Calculated properties

compound & symmetry & case & theory & remark & surface formation energy [J/m^2] \\
\hline
Ta$_4$Ni$_4$B$_3$ & P$\bar{6}$m2, #187 & (11$\bar{2}$0) surface, no spin & r2SCAN & - & 2.51 \\
LiAgFe$_2$Te$_4$ & I$\bar{4}$, #82 & (112) surface & r2SCAN+rVV10 & may be polar & 0.45 \\
La$_3$As$_4$ & I$\bar{4}$3d, #220 & (100) surface & r2SCAN & perhaps lowered by a distortion & 0.46 \\
Rb$_2$Gd$_4$Cu$_4$S$_9$ & C2/m, #12 & (20$\bar{1}$) surface, outermost layer S, subsurface S and Cu & r2SCAN & - & 0.62 \\
C15 GdIr$_2$ & - & (111) surface, outermost layer a half-occupied layer of Ir, subsurface Gd & r2SCAN & - & 2.07 \\
Co$_4$Pd$_3$ & I4/mmm, #139 & (001) surface & r2SCAN & - & 1.61 \\
zinc blende manganese telluride & - & (100) surface & r2SCAN+rVV10 & - & 0.51 \\
Cs$_2$SnSe$_3$ & C2/m, #12 & (11$\bar{1}$) surface & r2SCAN+rVV10 & - & 0.19 \\
Fe$_3$Ni & Fm$\bar{3}$m, #225 & (110) surface & r2SCAN & - & 2.34 \\
CaHfSi2O7 & C2 & (001) surface, ending in half a plane of O over Si & r2SCAN & - & 1.90 \\
BaLaAgS$_3$ & Pnma, #62 & (001) surface & r2SCAN+rVV10 & perhaps lowered by a distortion & 0.73 \\
Zr$_4$Ni$_4$SnGe$_3$ & P$\bar{4}$3m, #215 & (311) surface, no spin & r2SCAN+rVV10 & may be polar & 2.47 \\
A15 Mo$_3$Al & Pm$\bar{3}$n, #223 & (110) surface & r2SCAN & - & 3.05 \\
Pt$_4$HfS$_6$ & C2/m, #12 & (111) surface & r2SCAN+D4 & - & 0.82 \\
MgBe$_4$Se$_5$ & P2$_1$, #4 & (10$\bar{1}$) surface & r2SCAN+rVV10 & - & 0.58 \\
Mn2NbS6 & C2/m & (001) surface & r2SCAN & - & 0.04 \\
zirconium tritelluride & P2$_1$/m, #11 & (001) surface & r2SCAN+rVV10 & - & 0.20 \\
AuSn3Se2 & I4/mmm & (001) surface, ending in Se over Sn & r2SCAN+rVV10 & - & 0.38 \\
gallium diiodide & C2, #5 & (100) surface, 12.4 Å film & PET-OMat-S (machine-learned potential) & - & 0.03 \\
RbTmS$_2$ & R$\bar{3}$m, #166 & (10$\bar{1}$1) surface, outermost layer a half-occupied layer of Rb, subsurface S & r2SCAN+rVV10 & - & 0.70 \\
strontium thiogallate & Cccm, #66 & (023) surface, outermost layer a half-occupied layer of Ga$_2$S$_2$, subsurface S & r2SCAN & - & 0.55 \\
SrBe2N2 & I4/mcm & (100) surface, 11.2 Å film & HSE06 & - & 2.22 \\
La$_5$Sb$_4$S & I4/m, #87 & (310) surface & r2SCAN & - & 0.54 \\
Ti$_2$VGa & Cmcm, #63 & (010) surface & r2SCAN & - & 1.99 \\